DFT results

Crystal	Space group	System	Functional	Net magnetic moment [μB/atom]
Sn₃Ge₅	Aem2, no. 39	-	r2SCAN	0.00
CuAsO4	C2/c	-	PBEsol	0.00
CuZr2MoN4	P1	-	r2SCAN	0.00
Ga3SiCN3	Pm	-	r2SCAN	0.00
Ti₅Ga₃	I4/mcm, no. 140	-	r2SCAN	0.00
Nb₂Ni₃P₄	P2₁/m, no. 11	-	r²SCAN+rVV10	0.00
CrIr₃	Pm-3m, no. 221	-	PBEsol+SOC	0.29
ScSbF₆	Ama2, no. 40	-	r²SCAN+rVV10	0.00
Tl₃Ce₃TiS₈	R-3m, no. 166	-	r²SCAN+rVV10	0.07
LiGdNiGe	F-43m, no. 216	-	r2SCAN	0.00
TlMnCrO₆	C2, no. 5	-	r²SCAN+U	0.44
In₂(CN₂)₃	R-3c, no. 167	-	r²SCAN+rVV10	0.00
MnFe₂	Cmcm, no. 63	-	r2SCAN	3.12
AuGaS₂	Ibam, no. 72	-	r²SCAN+rVV10	0.00
LiRuF₆	P312, no. 149	+2% equibiaxial strain in (11-20)	DD-PBE0	0.38
MgHfB₄	P6/mmm, no. 191	-	r2SCAN	0.00
Fe3C-type Pd₃Si	-	-	r2SCAN	0.00
Rb₂CaMgF₆	P4/mbm, no. 127	-	r2SCAN	0.00
MnCoIn	I4mm	-	HSE06	1.78
BaAcC₄	C2/m, no. 12	-	r2SCAN	0.00
In₂SeS	P3m1, no. 156	-	optB86b-vdW	0.00
In₈IrO₈	Fm-3m, no. 225	-	r2SCAN	0.06
Li₂MnV₂S₆	C2/m, no. 12	-	r2SCAN	0.64
CoAgPtNiAl₄	Pmmm, no. 47	(1,1) superlattice	rVV10	0.06
Ta2TcB2	P4/mbm	-	r2SCAN	0.00
CuHgCdInS₄	I-4, no. 82	-	r²SCAN+rVV10	0.00
Ti3Zn2In	Cmmm	-	WC	0.03
LiNb₆C₅O₂	R-3m, no. 166	-	r2SCAN	0.00
Mn₂SiTeF₆	Fdd2, no. 43	-	r²SCAN+U	0.00
Fe(SO₄)F	C2/c, no. 15	-	r²SCAN+U	0.00
La₂TiVS₆	P2₁/c, no. 14	-	r2SCAN	0.00
Au	P-3c1	-	r2SCAN	0.00